crystal, space group, theory, remark, result
Bi2HfO4Se, "P2_1/c, monoclinic", r²SCAN+rVV10, -, magnetic moment 0.00 μB per formula unit
Y2Fe2Co15, "R-3m, rhombohedral", PBE, -, total spin moment per formula unit 26.8 μB
SrHgTe2, I4/mcm, r²SCAN+rVV10, -, magnetic moment 0.00 μB/formula unit
Y(CO3)2, "I-42d, tetragonal", r²SCAN, -, total magnetic moment per formula unit 1.00 μB
CaScSe2, R-3m, PBEsol, -, total magnetic moment 0.00 μB per formula unit
Sr2LuReO6, "P-1, triclinic", r²SCAN, -, total spin moment 0.00 μB per formula unit
HfNiGa, "P-62m, hexagonal", r²SCAN, -, total magnetic moment per formula unit 0.00 Bohr magnetons
Cu5MnO4, "P2_1/c, monoclinic", r²SCAN+U, -, total spin moment per formula unit 0.00 μB
TlIn5S6, P21/m, r²SCAN+rVV10, -, net magnetic moment 0.00 μB per formula unit
Sr4Al2Sb2Te3, P63/mmc, r²SCAN+rVV10, -, total magnetic moment per formula unit 0.00 μB
Fe2HfSn, "Fm-3m, cubic", r²SCAN, -, magnetic moment 0.00 μB per formula unit
Ca7GeRu16O48, Cm, PBEsol, -, magnetic moment 0.00 μB per formula unit
LuYO2(O2), "P3m1, trigonal", r²SCAN+rVV10, -, total spin moment 0.00 μB/formula unit
CsInO2, "R-3m, rhombohedral", r²SCAN+rVV10, -, total magnetic moment per formula unit 0.00 Bohr magnetons
HgAl2Te4, "I-42m, tetragonal", r²SCAN+rVV10, -, magnetic moment 0.00 μB/formula unit
tetragonal dysprosium oxide chloride, -, r²SCAN+rVV10, 4f moments left out, magnetic moment per formula unit 0.00 μB
GdKS2, "R-3m, rhombohedral", HSE06, other calculations of this phase find no net moment, total magnetic moment per formula unit 7.0 μB
Rh2SbTe6, "R-3, rhombohedral", r²SCAN+rVV10, -, total magnetic moment 0.00 μB per formula unit
Th2Cu2Sn, "P4/mbm, tetragonal", r²SCAN, -, magnetic moment per formula unit 0.00 μB
KBaSrYTi4O12, Amm2, HSE06, -, total spin moment 0.00 μB per formula unit
CoCu2, "P-6m2, hexagonal", HSE06, another spin order may be lower, total magnetic moment per formula unit 1.89 Bohr magnetons
AgPtO2, "P2/m, monoclinic", r²SCANh, -, total magnetic moment per formula unit 0.00 Bohr magnetons
NaCu3S3, P-31m, r²SCAN, -, net moment 0.00 μB/formula unit
TiRu4AlGe2, "I4/mmm, tetragonal", r²SCAN, -, net moment per formula unit 0.00 μB